* Ga$_{3}$AgAs$_{2}$Te$_{2}$ [P$\bar{4}$m2]: DFT-LDA unit cell volume 203.5 Å³, number of formula units Z 1
* CsCl-type IrGa [Pm-3m]: PW91 unit-cell volume (Z = 1) 28.97 Å³
* SrCF [C2/m]: hybrid DFT (HSE06) unit cell volume 213.5 Å³, number of formula units Z 4, volume per atom 17.79 Å³
* Al$_{6}$TiLu [P$\bar{6}$m2]: MS1 cell volume (Z = 1) 136.6 Å³, volume per atom 17.07 Å³
* B$_{8}$N$_{7}$P [Fmm2]: rev-vdW-DF2 unit-cell volume 624.4 Å³, number of atoms in the cell 64
* KSbO$_{3}$ [R$\bar{3}$]: r2SCAN+rVV10 conventional cell volume (hexagonal axes, Z = 6) 456.0 Å³
* AgLi$_{2}$Br$_{3}$ [C2/m]: DFT (PBE) volume of the unit cell (24 atoms) 541.5 Å³, volume per atom 22.56 Å³
* wurtzite InSb: revPBE volume of the conventional unit cell (Z = 2) 148.1 Å³
* Ge3SSeTe [Cm]: PET-MAD-S 1.6 (machine-learned potential) (remark: doubtful: it relaxed to a cell whose proportions differ from the given one's by over 8%) cell volume 294.0 Å³, number of formula units Z 2, volume per atom 24.50 Å³
* Ni$_{3}$O$_{4}$ spinel: PET-OMat-S (machine-learned potential) unit cell volume 574.2 Å³, number of formula units Z 8
* PbS$_{2}$ [Pnnm]: hybrid DFT (HSE06) unit cell volume (6 atoms) 169.5 Å³
* CoAg$_{2}$Cl$_{4}$ [I$\bar{4}$2m]: r2SCAN+U unit cell volume (14 atoms) 382.9 Å³
* ZnNaP [P6$_{3}$/mmc]: PET-OMat-S (machine-learned potential) unit-cell volume (Z = 2) 125.4 Å³
* NiHg$_{3}$Cs$_{2}$O$_{6}$ [R$\bar{3}$]: r2SCAN+U unit cell volume (hexagonal axes) 699.8 Å³, number of formula units Z 3, volume per atom 19.44 Å³
* Hf$_{5}$BSb$_{3}$ [P6$_{3}$/mcm]: DFT (r2SCAN) cell volume V 348.5 Å³, number of atoms in the cell 18, volume per atom 19.36 Å³
* Nb$_{3}$K$_{2}$RbO$_{9}$ [P3m1]: vdW-DF2 unit-cell volume (15 atoms) 214.4 Å³